Cu2AlGaBr8 (C2) by evGW0@r²SCAN → median of the energy distribution of optical transitions 9.877 eV
BaCu13 (Fm-3c) by r2SCAN → root-mean-square displacement of Ba along one axis at 0 K 0.037 Å, root-mean-square displacement of Cu along one axis at 0 K 0.044 Å
LaBiAl2O6 (R3), +2% biaxial strain parallel to (0001) by r2SCAN → computed lowest direct band-gap energy E_dir 3.875 eV
Sn6STe5 (P-3m1) by r2SCAN → frequency of the lowest Γ-point optical mode (negative values denote imaginary frequencies) -70.57 1/cm
AlAgMo2O8 (P-3m1), same cell size and shape as ScAgMo2O8 by HSE06 (remark: doubtful) → direction-averaged hole mass m_h (harmonic mean) 3.592 m_e
Na2LiPSe4 (I-4) by PBEsol → formation energy -0.7 eV atom⁻¹
MgNi2Ge (Fm-3m) by PBEsol → magnetization M 0.0 μB/atom
CdZnGe2P4 (I-4) by r2SCAN → κ_lat along the a axis at 300 K from the phonon Boltzmann equation in r2SCAN 19.45 W m-1 K-1, BTE-calculated b-direction phonon thermal conductivity κ_ph at 300 K in r2SCAN 19.45 W m-1 K-1, lattice thermal conductivity along [001] at 300 K obtained by solving the BTE with r2SCAN force constants 19.37 W m-1 K-1, r2SCAN BTE mean free path Λ_50 at 50% thermal conductivity accumulation at 300 K 370.6 nm, direction-averaged phonon thermal conductivity of the isotopically pure crystal at 300 K from the Boltzmann transport equation with r2SCAN 20.65 W m-1 K-1, τ_4ph⁻¹/τ_tot⁻¹ for heat-carrying modes (r2SCAN-BTE, T = 300 K) 8.6 %
orthorhombic-I hafnium oxide, valence-band holes by r²SCAN + SOC → S (300 K, doping 1e+18 cm⁻³) 714 μV K⁻¹, S (300 K, doping 1e+19 cm⁻³) 516 μV K⁻¹, S (300 K, doping 1e+20 cm⁻³) 320 μV K⁻¹, S (300 K, doping 1e+21 cm⁻³) 138 μV K⁻¹
Rh2GaAl (P4/mmm) by r2SCAN → volume-normalized absorption cross section of a small nanosphere in water (400–700 nm) 16 μm²/μm³, volume-normalized absorption cross section of a small nanosphere in water (700–1350 nm) 7.6 μm²/μm³
Ga3AlO6 (R-3), N on O's site, site 18f at 0.0 0.3 0.38 by HSE06 (remark: further charges may be stable) → zero-phonon line energy E_ZPL for capture of an electron by the defect with charge 0 3.03 eV, relaxation energy for electron capture in charge state 0 1.45 eV, average phonon energy for electron capture in charge state 0 63 meV, Huang–Rhys factor (lower bound) for electron capture in the 0 charge state 23.1, classical NMP barrier (e⁻ capture, initial charge state 0) 0.43 eV, free-to-bound emission peak (radiative electron capture, initial q = 0) 1.58 eV
In5Ga6 (C2/m) by r2SCAN → worst-axis ρ_0λ 13.8 ×10⁻¹⁶ Ω m²
2D heterostructure MoSeTe/WTeS by HSE06 with r²SCAN's spin-orbit shift → computed energy gap of WTeS 1.65 eV, computed energy gap of MoSeTe 1.59 eV
MoFeP (Pnma) by r2SCAN → magnetization M 0.0 μB/atom
Zn2Sn2SbP3 (C2) by HSE06 → magnetization M 0.0 μB/atom
MoSb2Se (P21/c) by r2SCAN → average interband contribution to Im(ε) in the 800–2500 nm range 8.5
SrPd4SnAs2 (P4/mmm), 119Sn Mössbauer spectroscopy by r2SCAN → Sn isomer shift δ (vs. CaSnO3 or SnO2) 1.71 mm/s, Sn quadrupole splitting -0.21 mm/s, main component V_zz of the EFG tensor at Sn 2.58 ×10²¹ V/m², tin electric field gradient (EFG) asymmetry parameter 0.00
baddeleyite titanium dioxide(010) surface, top layer a half layer of O, then O, from the bulk band edges by r2SCAN → surface electron affinity 5.4 eV [observed: TiO2 (phase not stated): surface electron affinity 4.1 eV]
RbAgCdSe2 (Cmme) by r²SCAN+rVV10 shifted to the HSE06 gap → refractive index n_a at 589 nm 2.47, refractive index for 589 nm light polarised parallel to the b-axis 2.56, refractive index n in the crystallographic c direction at λ = 589 nm 2.45
Ni16GaSn15O48 (R3) by r²SCAN+U → mean atomic volume 11 Å³ per atom
CdZn7S8 (P3m1) by PBEsol → frequency of the lowest Γ-point optical mode (negative values denote imaginary frequencies) 29.02 1/cm, Tr(κ_L)/3 at 300 K 14.76 W m-1 K-1, κ_L (⊥ c, 300 K) 16.94 W m-1 K-1, mean κ_lat of the monoisotopic crystal at T = 300 K 16.16 W m-1 K-1
SrFeRuGe2 (I-4m2) by r2SCAN → mean atoms-in-molecules (AIM) charge on Sr 1.37 e, mean atoms-in-molecules (AIM) charge on Fe 0.29 e, mean atoms-in-molecules (AIM) charge on Ru -0.55 e, mean atoms-in-molecules (AIM) charge on Ge -0.55 e
C12H30Cl2N2NiO6 (P-1) by r²SCAN+rVV10 → Ni NQCC (absolute value) 21.5 MHz, max. NQR freq. (Ni) 11.1 MHz, main component V_zz of the EFG tensor at Cl 2.40 ×10²¹ V/m², chlorine electric field gradient (EFG) asymmetry parameter 0.98, Cl NQCC (absolute value) 4.74 MHz, max. NQR freq. (Cl) 2.72 MHz
Sc11Pt4In9 (Cmmm) by r2SCAN → occupation n_3d per Sc atom 1.8, scandium 3d band centre (filled states only, Fermi level at zero) -2.08 eV, occupation n_5d per Pt atom 8.9, platinum 5d band centre (filled states only, Fermi level at zero) -3.92 eV, occupation n_5s per In atom 1.2, indium 5s band centre (filled states only, Fermi level at zero) -6.06 eV